Simulation summary

crystal, method, remark, threshold voltage shift [V], thickness gain [Å], energy per cation relative to the crystalline oxide [eV]
amorphous SiO2/predominantly crystalline HfO2 with an oxide layer of 75% titanium and 25% niobium, DFT (r2SCAN), a learned potential made the glass, -0.107, 2.703, 0.129